r2SCAN + spin-orbit coupling predicts that PdF4 (space group #43) (remark: The undoped crystal's own electrons and holes change the coefficient by 10 μV/K or more up to 10¹⁹ per cm³ at 900 K, and the second set's often at heavier doping and lower temperature too. Those values hang on the gap, and on giving electrons and holes the same relaxation time. r2SCAN usually makes a gap too narrow. HSE06 gives these bands a gap of 2.97 eV; The holes are so heavy that they may hop rather than move in bands, which the calculation assumes) has an intrinsic a-axis conductivity normalised by the relaxation time τ at 600 K of 4.9e-05 ×10¹⁸ per Ω m s, an intrinsic a-axis conductivity normalised by the relaxation time τ at 900 K of 0.0048 ×10¹⁸ per Ω m s, a σb/τ (undoped, 600 K) of 7.2e-05 ×10¹⁸ per Ω m s, a σb/τ (undoped, 900 K) of 0.0068 ×10¹⁸ per Ω m s, an undoped conductivity σ along lattice vector c divided by scattering time τ at 600 K of 4.3e-05 ×10¹⁸ per Ω m s and an undoped conductivity σ along lattice vector c divided by scattering time τ at 900 K of 0.0036 ×10¹⁸ per Ω m s.

HSE06 + spin-orbit coupling gives GeRuSe (space group #31) an intrinsic conductivity normalised by the relaxation time τ at 600 K of 0.00020 ×10¹⁸ per Ω m s and an intrinsic conductivity normalised by the relaxation time τ at 900 K of 0.016 ×10¹⁸ per Ω m s.

r2SCAN + spin-orbit coupling predicts that Ca2Sc2Si2O (space group I4/mmm) (remark: The undoped crystal's own electrons and holes change the coefficient by 10 μV/K or more up to 10²⁰ per cm³ at 300 K, up to 10²⁰ at 600 K and up to 10²¹ at 900 K, and the second set's often at heavier doping and lower temperature too. Those values, of which some even have their sign reversed, hang on the overlap, and on giving electrons and holes the same relaxation time. r2SCAN can close a real gap) has an intrinsic conductivity normalised by the relaxation time τ at 300 K of 34 ×10¹⁸ per Ω m s, an intrinsic conductivity normalised by the relaxation time τ at 600 K of 37 ×10¹⁸ per Ω m s and an intrinsic conductivity normalised by the relaxation time τ at 900 K of 41 ×10¹⁸ per Ω m s.

r2SCAN + spin-orbit coupling predicts that Hg3Se2S (space group #9) (remark: The undoped crystal's own electrons and holes change the coefficient by 10 μV/K or more up to 10¹⁹ per cm³ at 300 K, up to 10²⁰ at 600 K and up to 10²⁰ at 900 K, and the second set's often at heavier doping and lower temperature too. Those values, of which some even have their sign reversed, hang on the gap, and on giving electrons and holes the same relaxation time. r2SCAN can close a real gap. HSE06 gives these bands no gap) has an intrinsic conductivity normalised by the relaxation time τ at 300 K of 0.88 ×10¹⁸ per Ω m s, an intrinsic conductivity normalised by the relaxation time τ at 600 K of 2.3 ×10¹⁸ per Ω m s and an intrinsic conductivity normalised by the relaxation time τ at 900 K of 4.1 ×10¹⁸ per Ω m s.